Q: What does DFT-r2SCAN give for Cu3Au-type Zr3In?
A: The lightness in the CIE L*a*b* color space is 80, the a* (CIELAB colour) is -2, the CIE 1976 b* coordinate is 2 and the C* (CIELAB color) is 3.

Task: estimate the DFT-r2SCAN result for MnRh2As (Immm).
Answer: lightness in the CIE L*a*b* color space 76, a* (CIELAB colour) 1, CIE 1976 b* coordinate 0.00 and C* (CIELAB color) 2

Task: estimate the DFT-r2SCAN result for LaPt2GaGe (P4/nmm).
Answer: lightness in the CIE L*a*b* color space 74, a* (CIELAB colour) 5, CIE 1976 b* coordinate 4 and C* (CIELAB color) 6

Task: estimate the DFT-r2SCAN result for Ti4N (#65).
Answer: lightness in the CIE L*a*b* color space 77, a* (CIELAB colour) 0.00, CIE 1976 b* coordinate -1 and C* (CIELAB color) 1

Q: What does DFT-r2SCAN give for LaRuZn4 (Cmmm)?
A: The lightness in the CIE L*a*b* color space is 76, the a* (CIELAB colour) is -2, the CIE 1976 b* coordinate is -2 and the C* (CIELAB color) is 3.

Q: What does DFT-r2SCAN give for PtAg4Au3 (C2/m)?
A: The lightness in the CIE L*a*b* color space is 83, the a* (CIELAB colour) is 2, the CIE 1976 b* coordinate is 9 and the C* (CIELAB color) is 9.

Task: estimate the DFT-r2SCAN result for Ca2Ir2InGa3 (Cm).
Answer: lightness in the CIE L*a*b* color space 78, a* (CIELAB colour) 3, CIE 1976 b* coordinate 6 and C* (CIELAB color) 7

Task: estimate the DFT-r2SCAN result for Ti3Ni12Sn (#123).
Answer: lightness in the CIE L*a*b* color space 84, a* (CIELAB colour) 2, CIE 1976 b* coordinate -1 and C* (CIELAB color) 2

Task: estimate the DFT-r2SCAN result for Mg2RhGa6 (#164).
Answer: lightness in the CIE L*a*b* color space 84, a* (CIELAB colour) 0.00, CIE 1976 b* coordinate 2 and C* (CIELAB color) 3

Task: estimate the DFT-r2SCAN result for PdAu2Sn2 (#15).
Answer: lightness in the CIE L*a*b* color space 87, a* (CIELAB colour) -1, CIE 1976 b* coordinate 4 and C* (CIELAB color) 4

Task: estimate the DFT-r2SCAN result for Nb3PdAg (#107).
Answer: lightness in the CIE L*a*b* color space 81, a* (CIELAB colour) -1, CIE 1976 b* coordinate 1 and C* (CIELAB color) 1

Q: What does DFT-r2SCAN give for Ba3Mg4Pd4 (#71)?
A: The lightness in the CIE L*a*b* color space is 77, the a* (CIELAB colour) is 1, the CIE 1976 b* coordinate is 6 and the C* (CIELAB color) is 7.